* alpha-Ti in P63/mmc, #194: r2SCAN (remark: without LO-TO splitting) top zone-centre optical mode 172 cm-1